Calculated properties

[PBEsol+DMFT] HfFeIrGa (space group F-43m), (110) surface, 6.5 Å film: γ = 37.912 mJ/(mol K²)
[PBEsol+DMFT] W2Mn4GeSi (space group P4/mmm): γ = 11.208 mJ/(mol K²)
[PBEsol+DMFT] tetragonal CoNi4 (space group I4/m): γ = 128.40 mJ/(mol K²)
[PBEsol+DMFT] TiGaAs (space group P4/nmm): γ = 5.376 mJ/(mol K²)
[PBEsol+DMFT] TaVSi (space group P4/nmm): γ = 3.927 mJ/(mol K²)
[PBEsol+DMFT] tetragonal Pd4S3O (space group I-42m): γ = 1.456 mJ/(mol K²)
[PBEsol+DMFT] Rh2Ni2AsP (space group P4mm): γ = 2.208 mJ/(mol K²)
[PBEsol+DMFT] orthorhombic Fe2CoSn3 (space group Cmmm): γ = 107.76 mJ/(mol K²)
[PBEsol+DMFT] Rh2Co3 (space group I4/mmm), (101) surface, 7.7 Å film: γ = 81.80 mJ/(mol K²)
[PBEsol+DMFT] (100) tetragonal Pd2Ni surface (space group I4/mmm), 4.1 Å slab: γ = 30.78 mJ/(mol K²)
[PBEsol+DMFT] hexagonal V4GaC2As (space group P-6m2): γ = 12.208 mJ/(mol K²)
[PBEsol+DMFT] tetragonal Ir12Co2Ru (space group I4/m): γ = 51.36 mJ/(mol K²)
[PBEsol+DMFT] tetragonal HfNi2Si2 (space group I4/mmm): γ = 5.755 mJ/(mol K²)
[PBEsol+DMFT] Ni2Cu3 (space group R-3m): γ = 14.820 mJ/(mol K²)
[PBEsol+DMFT] (100) tetragonal V7Rh surface (space group I4/mmm), 4.2 Å slab: γ = 54.384 mJ/(mol K²)
[PBEsol+DMFT] monoclinic Co2PdPtNi8 (space group C2/m): γ = 266.4 mJ/(mol K²)
[PBEsol+DMFT] Sc2TiZnN (space group P4/mmm), -3% uniaxial strain along [001]: γ = 7.285 mJ/(mol K²)
[PBEsol+DMFT] orthorhombic Ta4Nb4MnFe (space group Cmmm): γ = 22.29 mJ/(mol K²)
[PBEsol+DMFT] FeAl (space group Pm-3m), +4.5% shear strain between [001] and [110]: γ = 11.234 mJ/(mol K²)
[PBEsol+DMFT] hexagonal VNi3 (space group P63/mmc): γ = 11.424 mJ/(mol K²)
[PBEsol+DMFT] rhombohedral Pd2Se3 (space group R-3m): γ = 6.785 mJ/(mol K²)
[PBEsol+DMFT] tetragonal WIr2Co (space group P4/mmm): γ = 9.576 mJ/(mol K²)
[PBEsol+DMFT] Co3Ni8 (space group C2/m): γ = 209.1 mJ/(mol K²)
[PBEsol+DMFT] hexagonal Ti3Co13 (space group P-6m2), at 8 GPa: γ = 110.75 mJ/(mol K²)
[PBEsol+DMFT] (100) orthorhombic ScNiP surface (space group Pnma), 9.4 Å slab: γ = 3.120 mJ/(mol K²)
[PBEsol+DMFT] monoclinic CoPtAl2 (space group P21): γ = 12.908 mJ/(mol K²)
[PBEsol+DMFT] Co4Ni3 (space group P63/m): γ = 114.73 mJ/(mol K²)
[PBEsol+DMFT] tetragonal LaPtPdAl2 (space group P4/nmm): γ = 8.380 mJ/(mol K²)
[PBEsol+DMFT] rhombohedral ZrNb2C2 (space group R-3m): γ = 3.470 mJ/(mol K²)
[PBEsol+DMFT] orthorhombic TaV2Si6 (space group C222): γ = 14.634 mJ/(mol K²)
[PBEsol+DMFT] ZrCoSi (space group Pnma), (001) surface, 14.1 Å film: γ = 7.242 mJ/(mol K²)
[PBEsol+DMFT] cubic NiGaAl (space group F-43m), using the CuGaAl cell parameters: γ = 3.171 mJ/(mol K²)